{"formula": "ordered Mg0.25Hg0.125Zn0.625Se", "sg": "P3m1, No. 156", "xc": "SG4", "unit cell volume (16 atoms) [Å³]": 384.3}
{"formula": "AlGa3Ge4O14", "sg": "P1", "xc": "DFT-PBEsol", "unit cell volume [Å³]": 262.9, "number of formula units Z": 1, "volume per atom [Å³]": 11.95}
{"formula": "SrScHf2N4", "sg": "Imma, No. 74", "xc": "DFT-r2SCAN", "unit cell volume (32 atoms) [Å³]": 411.5}
{"formula": "ordered Cd0.75Hg0.25Se", "sg": "R3m, No. 160", "xc": "DFT-PBEsol", "unit cell volume (hexagonal axes, 24 atoms) [Å³]": 682.7}
{"formula": "TaV4CN4", "sg": "P3m1, No. 156", "xc": "DFT-PBE", "unit cell volume [Å³]": 92.74, "number of formula units Z": 1}
{"formula": "LiBa4SbSe3", "sg": "P63/mmc, No. 194", "xc": "DFT-r2SCAN", "unit cell volume [Å³]": 633.4, "number of atoms in the cell": 18, "volume per atom [Å³]": 35.19}
{"formula": "chrome carbide", "sg": "Cmcm, No. 63", "xc": "DFT-HSE06", "unit cell volume [Å³]": 171.3, "number of formula units Z": 4, "volume per atom [Å³]": 8.566}
{"formula": "MgLa2Ge2", "sg": "P4/mbm", "xc": "PET-OMat-S (machine-learned potential)", "unit cell volume [Å³]": 261.9, "number of atoms in the cell": 10}
{"formula": "In2AlPSb2", "sg": "Imm2, No. 44", "xc": "PET-OMAD-S (machine-learned potential)", "unit cell volume [Å³]": 351.4, "number of atoms in the cell": 12, "volume per atom [Å³]": 29.28}
{"formula": "LiIn2AsTe2", "sg": "I-4m2, No. 119", "xc": "PBEsol+D3", "unit cell volume [Å³]": 362.4, "number of formula units Z": 2, "volume per atom [Å³]": 30.20}
{"formula": "Sr2ZrTiO6", "sg": "I4/m, No. 87", "xc": "rigid-ion Morse (force field)", "unit cell volume [Å³]": 261.9, "number of formula units Z": 2}
{"formula": "RuSn", "sg": "Pm-3m", "xc": "DFT-PBEsol", "unit cell volume [Å³]": 32.80, "number of formula units Z": 1, "volume per atom [Å³]": 16.40}
{"formula": "Co2Si3Te3", "sg": "R-3, No. 148", "xc": "r2SCAN+rVV10", "unit cell volume (hexagonal axes, 96 atoms) [Å³]": 1852}
{"formula": "Rb3BAs2", "sg": "C2/c", "xc": "DFT-r2SCAN", "unit cell volume [Å³]": 836.9, "number of formula units Z": 4}
{"formula": "Pd5SnSi", "sg": "P4/mmm, No. 123", "xc": "DFT-PBEsol", "unit cell volume (Z = 1) [Å³]": 107.6, "volume per atom [Å³]": 15.37}
{"formula": "ordered Sr2Hf0.5Ti0.5GeO6", "sg": "P3221, No. 154", "xc": "DFT-r2SCAN", "unit cell volume (60 atoms) [Å³]": 715.8, "volume per atom [Å³]": 11.93}
{"formula": "Cu2ZnSnS4", "sg": "I-42m", "xc": "DFT-PBE", "unit cell volume [Å³]": 327.1, "number of formula units Z": 2, "volume per atom [Å³]": 20.45}
{"formula": "CaNiF6", "sg": "R-3, No. 148", "xc": "DFT-PBEsol", "unit cell volume (hexagonal axes) [Å³]": 307.4, "number of atoms in the cell": 24}
{"formula": "antiperovskite Ca3SnO", "sg": "Pm-3m, No. 221", "xc": "SevenNet-l3i5 (machine-learned potential)", "unit cell volume (Z = 1) [Å³]": 114.1}
{"formula": "TlAgS", "sg": "P4/nmm", "xc": "r2SCAN+rVV10", "unit cell volume [Å³]": 138.7, "number of formula units Z": 2}
{"formula": "Cu2SiTeSe2", "sg": "Imm2", "xc": "DFT-r2SCAN", "unit cell volume (Z = 2) [Å³]": 269.8, "volume per atom [Å³]": 22.48}
{"formula": "Na2Ca3V2F12", "sg": "Cm, No. 8", "xc": "r2SCAN+U", "unit cell volume [Å³]": 521.4, "number of formula units Z": 2, "volume per atom [Å³]": 13.72}
{"formula": "NaGeP", "sg": "P63mc, No. 186", "xc": "SevenNet-l3i5 (machine-learned potential)", "unit cell volume [Å³]": 132.5, "number of formula units Z": 2}
{"formula": "RuSbAs", "sg": "Pmn21", "xc": "r2SCAN+rVV10", "unit cell volume [Å³]": 113.7, "number of atoms in the cell": 6, "volume per atom [Å³]": 18.95}